## 4H-SiC (space group P63mc), interstitial O next to interstitial O
DFT-HSE06 results
remark: O_i–O_i(+2) can rearrange into a lower defect; shallow levels aren't counted
highest stable charge: 2 e

## CrPbCs2Cl6 (space group No. 87)
r2SCAN+U+rVV10 results
nearest neighbours (Cr–Cl): 2.41 Å
nearest neighbours (Pb–Cl): 2.83 Å
nearest neighbours (Cs–Cl): 3.59 Å